Computed values

Compound; Symmetry; Case; Functional; Result
Cu4Te2BrCl(112) slab; I-42m; slab: large; r2SCAN; "adsorption energy of H by r2SCAN 0.13 eV; adsorption energy of OOH by r2SCAN 4.29 eV; adsorption energy of H less that of OOH by r2SCAN -4.16 eV"
CrAg2Ge8Te11(011) slab; P1; slab: large; r2SCAN; adsorption energy of H by r2SCAN 0.04 eV
RhCu3; I4/mmm; (112) surface, slab: large; r2SCAN; "adsorption energy of H by r2SCAN -0.63 eV; adsorption energy of OH by r2SCAN -0.13 eV; adsorption energy of H less that of OH by r2SCAN -0.50 eV"